GGA-PBEsol run on Co4Sb4SeS3 in R3 finished: cell volume V (hexagonal axes) = 585.7 Å³, number of atoms in the cell = 36, volume per atom = 16.27 Å³
PET-OMat-S (machine-learned potential) run on AgW in Cmmm (remark: doubtful: it relaxed to a cell whose proportions differ from the given one's by over 8%) finished: conventional cell volume = 67.22 Å³, number of atoms in the cell = 4, volume per atom = 16.81 Å³
PET-OMat-S (machine-learned potential) run on NaCrO2 in C2/m (remark: doubtful) finished: unit cell volume (Z = 2) = 86.00 Å³
r²SCAN run on FeMnCsN2 in Cmme finished: cell volume V = 326.4 Å³, number of formula units Z = 4
r²SCAN run on InIr2Sc in Fm-3m finished: volume of the unit cell = 264.2 Å³, number of atoms in the cell = 16
GGA-PBEsol run on MgPbZn4Te6 in P3m1 finished: cell volume V (12 atoms) = 372.8 Å³, volume per atom = 31.07 Å³
r²SCAN run on CuSrC in P-1 finished: conventional cell volume = 327.8 Å³, number of formula units Z = 6
MACE-MPA-0 (machine-learned potential) run on WTaN2 in Cm (remark: doubtful: it relaxed to a cell whose proportions differ from the given one's by over 8%) finished: unit cell volume = 193.3 Å³, number of atoms in the cell = 16
GGA-PBEsol run on Rb2Se3 in Cmc21 finished: volume of the unit cell = 639.1 Å³, number of formula units Z = 4
rev-vdW-DF2 run on PbVCSn in P3m1 finished: unit cell volume (Z = 3) = 240.7 Å³
r²SCAN run on GaIn4Mg4 in Cm finished: volume of the unit cell = 405.9 Å³, number of atoms in the cell = 18
PET-OMat-S (machine-learned potential) run on V2CSn MAX phase finished: conventional cell volume = 108.7 Å³, number of atoms in the cell = 8, volume per atom = 13.59 Å³
r²SCAN run on SnPd5Si in P4/mmm finished: volume of the conventional unit cell = 109.8 Å³, number of formula units Z = 1, volume per atom = 15.68 Å³
PET-OMat-S (machine-learned potential) run on NbTaC2 in P-6m2 finished: unit cell volume = 53.23 Å³, number of formula units Z = 1
GGA-PBEsol run on Ti2CN in Pmmn finished: unit cell volume (Z = 2) = 76.67 Å³
GGA-PBEsol run on GaPdNiSrSi in Pma2 finished: unit cell volume = 350.8 Å³, number of atoms in the cell = 20, volume per atom = 17.54 Å³
r²SCAN run on Al5GaSb6 in Pmm2 finished: conventional cell volume (12 atoms) = 353.3 Å³, volume per atom = 29.44 Å³
r²SCAN run on In2Cd4CuNaS8 in Amm2 finished: volume of the unit cell (32 atoms) = 786.2 Å³
r²SCAN run on Cu2GeS3 in Imm2 finished: volume of the conventional unit cell = 219.6 Å³, number of atoms in the cell = 12
GGA-PBEsol run on Zr3Hf2N5 in R-3m finished: volume of the conventional unit cell (hexagonal axes) = 348.6 Å³, number of formula units Z = 3, volume per atom = 11.62 Å³
r2SCANh run on Sr4Bi2Te in I-42d finished: conventional cell volume (Z = 4) = 1034 Å³
PET-OMat-S (machine-learned potential) run on SrIBr in Pnma finished: unit cell volume (12 atoms) = 414.0 Å³
PET-MAD-S 1.6 (machine-learned potential) run on Ga5InPAs5 in P3m1 finished: unit cell volume = 279.6 Å³, number of atoms in the cell = 12
HSEsol run on GaMg8Te6Se3 in P1 finished: unit-cell volume (36 atoms) = 1090 Å³